First-principles data

| Crystal | Space group | Case | Functional | Remark | Result |
|---|---|---|---|---|---|
| ordered Hf$_{0.5}$Ti$_{0.5}$O$_{2}$ | I$\bar{4}$m2 | electron carriers | HSE06 + SOC | - | thermopower at 900 K for a doping level of 1e+18 cm⁻³ -677 μV K⁻¹; thermopower at 900 K for a doping level of 1e+19 cm⁻³ -479 μV K⁻¹; thermopower at 900 K for a doping level of 1e+20 cm⁻³ -282 μV K⁻¹; thermopower at 900 K for a doping level of 1e+21 cm⁻³ -96 μV K⁻¹ |
| ZrSnTe | P4/nmm | electrons | r²SCAN + SOC | The undoped crystal's own electrons and holes change the coefficient by 10 μV/K or more up to 10²¹ per cm³ at 300 K, up to 10²¹ at 600 K and up to 10²¹ at 900 K, and the second set's often at heavier doping and lower temperature too. Those values, of which some even have their sign reversed, hang on the overlap, and on giving electrons and holes the same relaxation time. r2SCAN can close a real gap. HSE06 gives these bands no gap | thermopower at 900 K for a doping level of 1e+18 cm⁻³ 24 μV K⁻¹; thermopower at 900 K for a doping level of 1e+19 cm⁻³ 24 μV K⁻¹; thermopower at 900 K for a doping level of 1e+20 cm⁻³ 20 μV K⁻¹ |
| Rb$_{2}$Sn$_{2}$O$_{3}$ | R$\bar{3}$m | electron carriers | r²SCAN + SOC | - | thermopower at 900 K for a doping level of 1e+18 cm⁻³ -574 μV K⁻¹; thermopower at 900 K for a doping level of 1e+19 cm⁻³ -380 μV K⁻¹; thermopower at 900 K for a doping level of 1e+20 cm⁻³ -207 μV K⁻¹; thermopower at 900 K for a doping level of 1e+21 cm⁻³ -85 μV K⁻¹ |
| Ir2ZnB2 | I4/mmm | p-type carriers | r²SCAN + SOC | The undoped crystal's own electrons and holes change the coefficient by 10 μV/K or more up to 10²¹ per cm³ at 300 K, up to 10²¹ at 600 K and up to 10²¹ at 900 K, and the second set's often at heavier doping and lower temperature too. Those values hang on the overlap, and on giving electrons and holes the same relaxation time. r2SCAN can close a real gap. HSE06 gives these bands no gap | thermopower at 900 K for a doping level of 1e+18 cm⁻³ 7 μV K⁻¹; thermopower at 900 K for a doping level of 1e+19 cm⁻³ 8 μV K⁻¹; thermopower at 900 K for a doping level of 1e+20 cm⁻³ 9 μV K⁻¹; thermopower at 900 K for a doping level of 1e+21 cm⁻³ 23 μV K⁻¹ |
| alpha-SrSi$_{2}$ | - | electron carriers | HSE06 + SOC | - | thermopower at 900 K for a doping level of 1e+18 cm⁻³ 84 μV K⁻¹; thermopower at 900 K for a doping level of 1e+19 cm⁻³ 81 μV K⁻¹; thermopower at 900 K for a doping level of 1e+20 cm⁻³ 41 μV K⁻¹; thermopower at 900 K for a doping level of 1e+21 cm⁻³ -101 μV K⁻¹ |
| Tl$_{2}$HgSiSe$_{4}$ | I$\bar{4}$2m | electron carriers | HSE06 + SOC | - | thermopower at 900 K for a doping level of 1e+18 cm⁻³ -574 μV K⁻¹; thermopower at 900 K for a doping level of 1e+19 cm⁻³ -384 μV K⁻¹; thermopower at 900 K for a doping level of 1e+20 cm⁻³ -198 μV K⁻¹ |
| InGaO$_{3}$ | R$\bar{3}$ | holes in the valence band | r²SCAN + SOC | - | thermopower at 900 K for a doping level of 1e+18 cm⁻³ 891 μV K⁻¹; thermopower at 900 K for a doping level of 1e+19 cm⁻³ 693 μV K⁻¹; thermopower at 900 K for a doping level of 1e+20 cm⁻³ 495 μV K⁻¹; thermopower at 900 K for a doping level of 1e+21 cm⁻³ 298 μV K⁻¹ |
| RhAsO$_{4}$ | I4$_{1}$md | electron carriers | r²SCAN + SOC | The undoped crystal's own electrons and holes change the coefficient by 10 μV/K or more up to 10¹⁸ per cm³ at 300 K, up to 10¹⁹ at 600 K and up to 10²⁰ at 900 K, and the second set's often at heavier doping and lower temperature too. Those values hang on the gap, and on giving electrons and holes the same relaxation time. r2SCAN usually makes a gap too narrow. HSE06 gives these bands a gap of 1.50 eV | thermopower at 900 K for a doping level of 1e+18 cm⁻³ -165 μV K⁻¹; thermopower at 900 K for a doping level of 1e+19 cm⁻³ -168 μV K⁻¹; thermopower at 900 K for a doping level of 1e+20 cm⁻³ -168 μV K⁻¹; thermopower at 900 K for a doping level of 1e+21 cm⁻³ -66 μV K⁻¹ |
| La2Hf2O7 | Cmc21 | holes | HSE06 + SOC | The holes are so heavy that they may hop rather than move in bands, which the calculation assumes | thermopower at 900 K for a doping level of 1e+18 cm⁻³ 839 μV K⁻¹; thermopower at 900 K for a doping level of 1e+19 cm⁻³ 641 μV K⁻¹; thermopower at 900 K for a doping level of 1e+20 cm⁻³ 443 μV K⁻¹; thermopower at 900 K for a doping level of 1e+21 cm⁻³ 246 μV K⁻¹ |
| CaAuScSe$_{3}$ | P2$_{1}$/m | electron carriers | HSE06 + SOC | - | thermopower at 900 K for a doping level of 1e+18 cm⁻³ -8 μV K⁻¹; thermopower at 900 K for a doping level of 1e+19 cm⁻³ -72 μV K⁻¹; thermopower at 900 K for a doping level of 1e+20 cm⁻³ -145 μV K⁻¹ |
| Mg$_{5}$CdS$_{6}$ | C2/m | electron carriers | r²SCAN + SOC | - | thermopower at 900 K for a doping level of 1e+18 cm⁻³ -608 μV K⁻¹; thermopower at 900 K for a doping level of 1e+19 cm⁻³ -410 μV K⁻¹; thermopower at 900 K for a doping level of 1e+20 cm⁻³ -219 μV K⁻¹; thermopower at 900 K for a doping level of 1e+21 cm⁻³ -68 μV K⁻¹ |
| Hf2TiO6 | P42/mnm | electrons | HSE06 + SOC | - | thermopower at 900 K for a doping level of 1e+18 cm⁻³ -866 μV K⁻¹; thermopower at 900 K for a doping level of 1e+19 cm⁻³ -667 μV K⁻¹; thermopower at 900 K for a doping level of 1e+20 cm⁻³ -469 μV K⁻¹; thermopower at 900 K for a doping level of 1e+21 cm⁻³ -270 μV K⁻¹ |